At the r2SCAN+rVV10 with HSE06 band edges level, the GeSb$_{2}$Te$_{4}$(0001)/AlP(110) heterojunction shows a valence band offset (film relative to the substrate) of 0.97 eV.